We ran r²SCAN+SOC on AgCu2MnS4 (space group I-42m) and found that its spin magnetisation is 0.15 T.
When Pd5SnBi (space group P4/mmm) is calculated with r2SCAN, the absorption of a small sphere in water (400 to 700 nm) is 19 μm²/μm³ and the absorption of a small sphere in water (700 to 1350 nm) is 4.0 μm²/μm³.
We ran PBEsol on Ag3CrF7 (space group Cm) and found that its mean distance from the Cr site to its 6 nearest neighbours is 1.847 Å.
We ran r2SCAN on CrTiTaO6 (space group P42nm) and found that its volume is 10.7 Å³ per atom.
We ran r2SCAN on Sc4Rh7Ge6 (space group Im-3m) and found that its electron phonon coupling lambda is 0.31, its three lowest branches share of lambda is 7 %, its superconducting temperature is 0.00 K, its superconducting temperature anisotropic is 0.00 K, its Sommerfeld coefficient with phonon enhancement is 25 mJ/(K² mol of formula units) and its states of both spins at Fermi level is 0.48 per eV per atom.
When electron transport in CdZn3O4 (space group P3m1) is calculated with HSE06+SOC, the Seebeck coefficient at 900 K (doping 1e+18 per cm³) is -457 μV/K, the Seebeck coefficient at 900 K (doping 1e+19 per cm³) is -264 μV/K and the Seebeck coefficient at 900 K (doping 1e+20 per cm³) is -103 μV/K.
We ran r²SCAN+rVV10 on tetragonal AlInP2 (112) [zincblende (110)]/cubic Ge (110), fit 2 (remark: not checked against measurements) and found that its valence offset (film less substrate) is -1.12 eV and its conduction offset (film less substrate) is 0.32 eV.
When the (2 1 1) surface plane of Hf2TaGe2 (space group P4/mbm) is calculated with r2SCAN (remark: on (211), next to Ta), the barrier to splitting adsorbed H2 in r2SCAN is 0.01 eV and the transition-state energy for splitting H2 in r2SCAN is -0.66 eV.
When TeSeO4 (space group Cc) is calculated with HSE06, the theoretical least direct gap is 4.32 eV.
We ran HSE06 on Ag2MnF6 (space group C2/m) and found that its theoretical band gap is 2.80 eV.
We ran r2SCAN on Sc3C4 (space group P4/mnc) (remark: metallic, and in good metals electrons carry most of the heat) and found that its bulk over shear modulus is 1.56, its longitudinal sound speed is 8.58 km/s, its transverse sound speed is 5.04 km/s, its mean sound speed is 5.59 km/s, its Debye temperature is 725 K and its minimum lattice thermal conductivity is 2.0 W/(m K).
When CsLiCaCl4 (space group P21/m) is calculated with r²SCAN+rVV10, the electron density of states mass is 0.53 m_e, the effective density of conduction states at 300 K is 9.6e+18 per cm³, the distance to the next conduction band is 0.64 eV, the hole mass is 2.5 m_e, the hole density of states mass is 4.9 m_e and the effective density of valence states at 300 K is 2.7e+20 per cm³.
When Ag4Au3 (space group C2/m) is calculated with r2SCAN, the volume is 17.8 Å³ per atom.
When KBiSSe (space group Cm) is calculated with PBEsol, the volume is 28.1 Å³ per atom.
We ran r²SCAN+rVV10 on FeC6H2O4N2·2H2O (space group P-1) and found that its electron density of states mass is 1.2 m_e, its effective density of conduction states at 300 K is 3.1e+19 per cm³, its distance to the next conduction band of its spin is 0.58 eV, its hole mass is 7.2 m_e, its hole density of states mass is 8.9 m_e and its effective density of valence states at 300 K is 6.7e+20 per cm³.
We ran r2SCAN on Ti3PdZn6 (space group P21/m) and found that its states at the Fermi level is 0.47 per eV per atom.